At the r²SCAN and r²SCAN+rVV10 level, monoclinic SbAsP2 (Cm) shows an optical dielectric constant of 19.1, an ionic dielectric constant ε_ion of 0.81, a RI of 4.37, a birefringence Δn of 0.232, a R (below E_g) of 0.394 and an optical polarizability of 19.1 Å³ per formula unit.